DFT results

crystal; space group; theory; result
ordered Hf0.5Zr0.5O2; Pmmn; r2SCAN meta-GGA; cell volume (12 atoms) 133.4 Å³
ScAl53N54; R3; r2SCAN meta-GGA; "cell volume (hexagonal axes) 3392 Å³; number of formula units Z 3; volume per atom 10.47 Å³"